Computed values

At the r²SCAN+rVV10 level, RaMnBi₂ (I4/mmm) shows a formation energy of -0.6 eV per atom.
According to DFT-r2SCAN, CaNi₃AgB (P6/mmm) has a colour CIELAB (L*) of 80, a colour CIELAB (a*) of -2, a colour CIELAB (b*) of 2 and a colour CIELAB (C*) of 2.